| formula | symmetry | case | theory | phonon frequency below which 50% of the heat is carried for a grain size of 100 nm [cm⁻¹] | phonon frequency below which 90% of the heat is carried for a grain size of 100 nm [cm⁻¹] |
|---|---|---|---|---|---|
| Cu2ZnSiSe2S2 | C2 | at 600 K | DFT-r2SCAN | 44 | 78 |
| orthorhombic ordered CdSe0.75S0.25 | Pmn21, no. 31 | at 300 K | r2SCAN+rVV10 | 34 | 96 |
| monoclinic WSb2O6 | P21, no. 4 | at 600 K | DFT-r2SCAN | 58 | 454 |
| monoclinic SmKP4O12 | C2/c, no. 15 | at 300 K | DFT-r2SCAN | 63 | 484 |
| PrOBr | P4/nmm | at 300 K | r2SCAN+rVV10 | 84 | 385 |
| tetragonal In2BiS4 | P4/nnc, no. 126 | at 300 K | r2SCAN+rVV10 | 45 | 120 |
| orthorhombic MgP2 | Pna21, no. 33 | at 300 K | DFT-r2SCAN | 79 | 195 |
| monoclinic PdGeSe3 | C2/m, no. 12 | at 600 K | r2SCAN+rVV10 | 58 | 115 |
| MoSi2-type Al2Os | - | at 600 K | DFT-r2SCAN | 119 | 339 |
| Ge | P43212 | at 600 K | DFT-r2SCAN | 59 | 132 |
| orthorhombic ZnCd2S3 | Imm2, no. 44 | at 300 K | DFT-r2SCAN | 51 | 112 |
| monoclinic OsSc4Cl4 | C2/c, no. 15 | at 300 K | DFT-r2SCAN | 61 | 165 |